Task: estimate the DFT (PBEsol) result for BaPb3 (space group R-3m).
Answer: density of states within about 0.4 eV of the Fermi level 0.489 states/eV per atom

Task: estimate the DFT (r2SCAN) result for Hf8N5 (space group P-4m2).
Answer: shear modulus 91 GPa and Young's modulus 240 GPa